First-principles data

At the r2SCAN level, Nb₃O₇Cl [#62] shows an ion-clamped dielectric constant of 5.08, a lowest optical phonon frequency of 47 cm^-1, an ω_max(Γ) with LO–TO splitting of 1003 cm^-1 and a negative-permittivity bandwidth in the 770–1250 cm⁻¹ range of 50 cm^-1.

According to r2SCAN, SnGeS₂ [#160] has an ion-clamped dielectric constant of 6.98, a lowest zone-center optical phonon frequency of 21 cm^-1 and an ω_max(Γ) with LO–TO splitting of 350 cm^-1.

According to r2SCAN, Cu₃PSe₃S [#31] has an ion-clamped dielectric constant of 10.91, a lowest zone-center optical phonon frequency of 53 cm^-1 and an ω_max(Γ) with LO–TO splitting of 441 cm^-1.

At the r2SCAN level, RbGeF₃ [#38] shows an ion-clamped dielectric constant of 2.49, a lowest zone-center optical phonon frequency of -208 cm^-1 and an ω_max(Γ) with LO–TO splitting of 560 cm^-1.

At the r2SCAN level, HgAs₂O₆ [#162] shows an ion-clamped dielectric constant of 4.37, a lowest zone-center optical phonon frequency of 97 cm^-1 and an ω_max(Γ) with LO–TO splitting of 747 cm^-1.

According to r2SCAN, Li₂BeF₄ [#62] has an ion-clamped dielectric constant of 1.92.

According to r2SCAN, LaAgCdP₂ [#156] has an ion-clamped dielectric constant of 13.29.

According to r2SCAN, stannite Cu₂HgGeS₄ has an ion-clamped dielectric constant of 10.54, a lowest optical phonon frequency of 44 cm^-1, an ω_max(Γ) with LO–TO splitting of 381 cm^-1 and a frequency ω for in-phase motion of copper and its periodic copies of 125 cm^-1.

According to r2SCAN, Rb₂SnF₆ [#164] has an ion-clamped dielectric constant of 2.10, a lowest zone-center optical phonon frequency of 66 cm^-1 and an ω_max(Γ) with LO–TO splitting of 589 cm^-1.

According to r2SCAN, BiSeI [#59] has an ion-clamped dielectric constant of 12.85.

At the r2SCAN level, double perovskite Ba₂YNbO₆ shows an ion-clamped dielectric constant of 4.43, a lowest zone-center optical phonon frequency of -79 cm^-1 and an ω_max(Γ) with LO–TO splitting of 808 cm^-1.

At the r2SCAN level, TaWO₅(ClO₂) [#2] shows an ion-clamped dielectric constant of 4.52.

At the r2SCAN level, PaPtIn [#216] shows an ion-clamped dielectric constant of 42.29, a lowest zone-center optical phonon frequency of 117 cm^-1 and a frequency of the highest phonon mode of 142 cm^-1.

According to r2SCAN, Ca₃Ti₂O₇ [#36] has an ion-clamped dielectric constant of 4.88, a lowest zone-center optical phonon frequency of 107 cm^-1, an ω_max(Γ) with LO–TO splitting of 805 cm^-1, a lowest polar transverse optical phonon frequency ω_TO of 125 cm^-1 and a birefringence in the static limit of 4.96.

According to r2SCAN, TeCl₂ [#11] has an ion-clamped dielectric constant of 7.68.

At the r2SCAN level, Tl2HgSnSe4 [I-42m] shows an ion-clamped dielectric constant of 9.27.